First-principles data

At the GGA-PBE level, Li3NbTeS3 (R3m, #160) shows a unit cell volume (hexagonal axes) of 725.5 Å³, a number of formula units Z of 3 and a volume per atom of 30.23 Å³. At the r2SCAN+U+rVV10 level, CrOF3 (P41, #76) shows a unit cell volume of 228.0 Å³ and a number of atoms in the cell of 20. At the GGA-PBEsol level, Cs2ZnF5 (P4/mmm) shows a unit-cell volume of 167.8 Å³ and a number of formula units Z of 1. According to vdW-DF-cx, TiMn4Al (F-43m, #216) has a unit cell volume of 287.0 Å³, a number of atoms in the cell of 24 and a volume per atom of 11.96 Å³.